Computed values

ordered Hf0.25Zr0.75C (Pm-3m, no. 221) was studied in DFT (r2SCAN), where its electric field gradient V_zz at Hf equals 0.00 ×10²¹ V/m², its electric field gradient V_zz at Zr equals -0.17 ×10²¹ V/m², its Zr-site field-gradient asymmetry parameter equals 0.00, its Zr quadrupolar coupling constant C_Q (absolute value) equals 0.711 MHz and its position of the highest-frequency peak in the zirconium NQR spectrum equals 0.213 MHz.